a-Al2O3 with a Ti3Tl overlayer; r²SCAN with HSE06 band edges (remark: a learned potential made the glass; doubtful); p-type Schottky barrier 4.484 eV
a-Al2O3 with a largely disordered Zr3Os overlayer, with 4.5 O/nm² at the interface; r²SCAN with HSE06 band edges (remark: a learned potential made the glass; doubtful); p-type Schottky barrier 4.879 eV
a-ZrO2 with a crystalline VWN2 overlayer; r²SCAN with HSE06 band edges (remark: a learned potential made the glass; doubtful); p-type Schottky barrier 4.177 eV
a-SiO2 with a BaNi overlayer; r²SCAN with HSE06 band edges (remark: a learned potential made the glass; doubtful); p-type Schottky barrier 6.441 eV